{"compound": "In3GaN4", "space_group": "Pm-3m", "method": "PET-OMAD-S (machine-learned potential)", "conventional cell volume [Å³]": 95.49, "number of formula units Z": 1}
{"compound": "B2 TiRu", "space_group": "Pm-3m", "method": "PBE+rVV10L", "unit cell volume [Å³]": 28.95, "number of atoms in the cell": 2}